First-principles data

LaTiVO6 (Cm); r²SCAN; energy of formation -3.18 eV/atom